Computed values

HfNbCrN3 [C2/c] / DFT-PBEsol / volume of the unit cell (24 atoms) 245.4 Å³
TiMoRu3Co3 [P-4m2] / r²SCAN-L / volume of the unit cell (Z = 1) 102.8 Å³
C6O3N6 [P2_1] / r²SCAN+rVV10 / volume of the unit cell 375.3 Å³ / number of atoms in the cell 30
LiCa2FeN2 [P4_2/mnm] / DFT (r2SCAN) / volume of the unit cell 188.4 Å³ / number of atoms in the cell 12 / volume per atom 15.70 Å³
BaPb2Bi2 [P-3m1] / DFT (LDA) / volume of the unit cell 182.7 Å³ / number of atoms in the cell 5
SrMgPt2Al [I-4m2] / DFT (LDA) / volume of the unit cell (Z = 2) 197.2 Å³
MgCu2 [Fd-3m] / r²SCAN+D3 / volume of the unit cell (24 atoms) 328.6 Å³
CaMg3Al2 [C2/m] / DFT (r2SCAN) / volume of the unit cell 551.5 Å³ / number of formula units Z 4 / volume per atom 22.98 Å³
Y4RuCo [I422] / HSE03 / volume of the unit cell 287.1 Å³ / number of atoms in the cell 12
MnAl [P4/mmm] / DFT-PBEsol / volume of the unit cell 25.63 Å³ / number of atoms in the cell 2
VNi8 [I4/mmm] / DFT (r2SCAN) / volume of the unit cell (Z = 2) 191.4 Å³
Cs2H2STe [Pm] / PET-MAD-S 1.6 (machine-learned potential) / volume of the unit cell 212.1 Å³ / number of atoms in the cell 6